We ran PBEsol+DMFT on AgCo2Sn4 [No. 166] and found that its Sommerfeld parameter γ is 10.927 mJ/(mol K²).
When Co2Fe3MnNi2 [No. 38] (at 15 GPa) is calculated with PBEsol+DMFT, the Sommerfeld parameter γ is 106.56 mJ/(mol K²).
When amorphous Al49Si32P19 oxide is calculated with r2SCAN+rVV10 (remark: a learned potential made the glass), the vibrational entropy at 300 K is 1.70 k_B per atom and the zero-point vibrational energy (ZPVE) is 100 meV atom⁻¹.
We ran r2SCAN on Ca2Pd4Sn3Zn [No. 115] and found that its E_above_hull is 52 meV atom⁻¹, its atomization energy per atom is 3.86 eV per atom, its Fermi-level density of states is 0.45 per eV per atom, its bare Sommerfeld coefficient is 10.7 mJ/(mol K²), its density is 7.17 g/cm^3 and its heat of formation with spin-orbit effects included is -0.669 eV per atom.
When LiGeSe [R-3m] is calculated with r2SCAN, the E_above_hull is 68 meV atom⁻¹, the atomization energy per atom is 3.42 eV per atom, the Fermi-level density of states is 0.02 per eV per atom, the bare Sommerfeld coefficient is 0.15 mJ/(mol K²) and the density is 3.90 g/cm^3.
We ran PBEsol+DMFT on PPdRu [No. 216] and found that its Sommerfeld parameter γ is 3.213 mJ/(mol K²).
We ran r2SCAN on P4ScY3 [No. 65] and found that its E_above_hull is 24 meV atom⁻¹, its atomization energy per atom is 5.54 eV per atom, its Fermi-level density of states is 0.08 per eV per atom, its bare Sommerfeld coefficient is 1.52 mJ/(mol K²) and its density is 4.12 g/cm^3.
When PrPt2 [No. 227] is calculated with a learned potential, harmonic, on a structure that the potential relaxed and DFT didn't, the ω_upper/ω_lower of the lowest phonon gap (MLIP, 1 if none) is 1, the EZP (ML potential) is 20.7 meV atom⁻¹ and the vibrational contribution to the entropy at T = 298 K (ML potential) is 128.7 J/(mol K).
When CrSb2Ti6 [No. 38] is calculated with PBEsol+DMFT, the Sommerfeld parameter γ is 23.715 mJ/(mol K²).
We ran PBEsol+DMFT on Cr4P7Sb [No. 1] (at 10 GPa) and found that its Sommerfeld parameter γ is 11.52 mJ/(mol K²).
We ran PBEsol+DMFT on YRu2P2 [I4/mmm] and found that its Sommerfeld parameter γ is 4.715 mJ/(mol K²).
We ran r2SCAN on Nb2Ru9V [No. 123] and found that its atomization energy per atom is 6.31 eV per atom, its Fermi-level density of states is 1.05 per eV per atom, its bare Sommerfeld coefficient is 29.8 mJ/(mol K²) and its density is 11.2 g/cm^3.